## LaRu2GeSi in No. 107, under biaxial strain of +2.25% in the (001) plane
PBEsol+DMFT results
max. long-lived d moment (PM state): 0.057 μB
maximum instantaneous local moment of a d shell: 1.455 μB
quasiparticle mass enhancement 1/Z: 1.079

## Pd2AuCu2 in No. 12
PBEsol+DMFT results
max. long-lived d moment (PM state): 0.013 μB
maximum instantaneous local moment of a d shell: 0.601 μB
quasiparticle mass enhancement 1/Z: 1.019

## Nb2CN in No. 51
PBEsol+DMFT results
max. long-lived d moment (PM state): 0.101 μB
maximum instantaneous local moment of a d shell: 1.639 μB
quasiparticle mass enhancement 1/Z: 1.075

## IrRh2Ni5 in I4/mmm, In substituting for Ir, 1 in 4
PBEsol+DMFT results
max. long-lived d moment (PM state): 0.369 μB
maximum instantaneous local moment of a d shell: 1.241 μB

## Zr2VCu3 in No. 123
PBEsol+DMFT results
max. long-lived d moment (PM state): 1.376 μB
maximum instantaneous local moment of a d shell: 2.376 μB
quasiparticle mass enhancement 1/Z: 1.536

## SrNiMnGe2 in No. 119, -1.5% equibiaxial strain in (110), other strain components zero
PBEsol+DMFT results
max. long-lived d moment (PM state): 2.331 μB
maximum instantaneous local moment of a d shell: 2.860 μB

## V2CoNi5 in No. 139
PBEsol+DMFT results
max. long-lived d moment (PM state): 0.593 μB
maximum instantaneous local moment of a d shell: 1.952 μB
quasiparticle mass enhancement 1/Z: 1.530

## TiCo7 in No. 187
PBEsol+DMFT results
max. long-lived d moment (PM state): 0.506 μB
maximum instantaneous local moment of a d shell: 1.617 μB
quasiparticle mass enhancement 1/Z: 1.733

## PdV2Te6 in C2/m, sheet, 2 layers
PBEsol+DMFT results
max. long-lived d moment (PM state): 1.377 μB
maximum instantaneous local moment of a d shell: 2.261 μB
quasiparticle mass enhancement 1/Z: 2.431

## CoNi4Cu3 in No. 10, under biaxial strain of -1% in the (001) plane
PBEsol+DMFT results
max. long-lived d moment (PM state): 1.153 μB
maximum instantaneous local moment of a d shell: 1.672 μB
quasiparticle mass enhancement 1/Z: 2.474

## Co3PtPd2 in C2/m
PBEsol+DMFT results
max. long-lived d moment (PM state): 1.753 μB
maximum instantaneous local moment of a d shell: 1.946 μB

## Ir8In in No. 139, point defect Co_Ir (next to 2 In and 10 Ir), 1 of 24 replaced
PBEsol+DMFT results
max. long-lived d moment (PM state): 0.735 μB
maximum instantaneous local moment of a d shell: 1.629 μB

## SnMo3Se6Te2 in No. 156, under 4.5 GPa pressure
PBEsol+DMFT results
max. long-lived d moment (PM state): 0.239 μB
maximum instantaneous local moment of a d shell: 1.837 μB
quasiparticle mass enhancement 1/Z: 1.101

## SrCaCu2O4 in No. 139
PBEsol+DMFT results
max. long-lived d moment (PM state): 0.206 μB
maximum instantaneous local moment of a d shell: 0.778 μB
quasiparticle mass enhancement 1/Z: 1.873

## Mo3PtSe8 in No. 148
PBEsol+DMFT results
max. long-lived d moment (PM state): 1.177 μB
maximum instantaneous local moment of a d shell: 2.061 μB

## A15 Cr3Si
PBEsol+DMFT results
max. long-lived d moment (PM state): 0.158 μB
maximum instantaneous local moment of a d shell: 1.919 μB
quasiparticle mass enhancement 1/Z: 1.242